When CuAu-ordered CuGaS₂ (P4̄m2, #115) is calculated with MS0, the volume of the unit cell (Z = 1) is 74.15 Å³.

We ran r2SCAN meta-GGA on CCoLa₂Pd (P4/mmm, #123) and found that its cell volume is 101.7 Å³, its number of atoms in the cell is 5 and its volume per atom is 20.35 Å³.

When K₂MgP₂S₆ (P2₁/c, #14) is calculated with r²SCAN+rVV10, the volume of the unit cell is 533.9 Å³ and the number of atoms in the cell is 22.

When ZrO2I2 (P-1) is calculated with rev-vdW-DF2 (remark: doubtful: it relaxed to a cell whose proportions differ from the given one's by over 8%), the cell volume is 263.8 Å³ and the number of formula units Z is 2.